IrPb (space group Cmcm) by r2SCAN => DOS within ~0.4 eV of E_F 0.544 states/eV per atom, frequency of the highest optical mode at Γ in the computed cell 165.1 cm^-1